DFT results

Calculations on KLaNbTiO6 (space group F-43m) with r2SCAN+D3(BJ)-ATM yield a cell volume (Z = 4) of 495.6 Å³.

Calculations on WMo2Se6 (space group Cm) with PBE+D3(BJ) yield a cell volume of 355.8 Å³, a number of atoms in the cell of 18 and a volume per atom of 19.76 Å³.